Calculated properties

HSE run on Cs4Pr3DyS8 in R-3m (remark: 4f levels left out) finished: computed band gap = 2.97 eV